{"formula": "monoclinic HfO2", "sg": "P21/c", "case": "W on Hf's site next to interstitial H", "xc": "HSE06", "remark": "some electrons of W_Hf–H_i(-3) may be the host's own", "association energy ((W_Hf–H_i) (q = -3) formed from W_Hf (q = -1) + H_i (q = -1) + e⁻, isolated defects minus complex) [eV]": 0.47}
{"formula": "alpha-quartz silica", "sg": "P3_221, no. 154", "case": "Si vacancy neighboring a Hf substitutional on Si", "xc": "PBE0", "remark": "Hf_Si–v_Si can rearrange into a lower defect", "association energy ((Hf_Si–V_Si) (q = 0) formed from Hf_Si (q = 0) + V_Si (q = 0), isolated defects minus complex) [eV]": 2.41}